DFT results

PBEsol, quasi-harmonic to first order, at constant pressure, with the electrons' part, if any run on B4Zr3 (space group Immm) finished: heat capacity at constant pressure at 300 K by PBEsol = 129.5 J/(mol K)
PET-MAD, by thermodynamic integration run on orthorhombic perovskite yttrium scandate (YScO3) finished: melting point by a universal potential = 2073 K, heat of fusion by a universal potential = 98.5 kJ/mol, change of volume on melting by a universal potential = 9.9 %; vs experiment: YScO3 (cubic sesquioxide, Ia-3): melting point = 2053 °C
r2SCAN+rVV10, harmonic, at constant volume run on palladium bromide (PdBr2) (space group C2/m) finished: harmonic heat capacity at 298 K by r2SCAN = 71.4 J/(mol K)
PET-OMAD-S (machine-learned potential) run on hexagonal tungsten carbide (WC) (space group P-6m2) finished: lowest optical phonon at the zone centre (negative if imaginary) = 626.9 cm⁻¹, mean linear thermal expansion coefficient at 300 K = 3.686 10⁻⁶/K, thermal expansion coefficient across the c axis at 300 K = 3.841 10⁻⁶/K, thermal expansion coefficient along the c axis at 300 K = 3.374 10⁻⁶/K, mean Grüneisen parameter at 300 K = 1.435, heat capacity at constant pressure at 300 K = 35.24 J/(mol K); vs experiment: linear thermal expansion coefficient = 5.2 10⁻⁶/K (α, hexagonal, 298 to 1273 K), linear thermal expansion coefficient = 5.2 10⁻⁶/K (hexagonal, in the basal plane, 273 to 2673 K), linear thermal expansion coefficient = 4.9 10⁻⁶/K (along c), heat capacity = 8.45 cal/(mol K) (298 K)
r2SCAN, harmonic run on RaBaPbTeO6 (space group I-4) finished: ratio of the lowest phonon gap's upper edge to its lower (1 if there is no gap) by r2SCAN = 1.19, zero-point energy by r2SCAN = 48.7 meV per atom, vibrational entropy at 298 K by r2SCAN = 301 J/(mol K)
DFT (PBEsol) run on CHfN2Zr2 (space group I4/mmm) finished: lowest optical phonon at the zone centre (negative if imaginary) = 159.3 cm⁻¹, mean linear thermal expansion coefficient at 300 K = 5.725 10⁻⁶/K, mean Grüneisen parameter at 300 K = 1.681, heat capacity at constant pressure at 300 K = 117.96 J/(mol K), entropy at 298.15 K = 115.80 J/(mol K)
r2SCAN, harmonic run on AsGeNaO5 (space group C2/c) finished: ratio of the lowest phonon gap's upper edge to its lower (1 if there is no gap) by r2SCAN = 1.21, zero-point energy by r2SCAN = 75.1 meV per atom, vibrational entropy at 298 K by r2SCAN = 140.0 J/(mol K)
PET-OMAD-S (machine-learned potential) run on PbSe2Sn (space group R-3m) finished: lowest optical phonon at the zone centre (negative if imaginary) = 34.82 cm⁻¹, mean linear thermal expansion coefficient at 300 K = 26.17 10⁻⁶/K, mean Grüneisen parameter at 300 K = 2.443, heat capacity at constant pressure at 300 K = 104.00 J/(mol K), entropy at 298.15 K = 203.16 J/(mol K)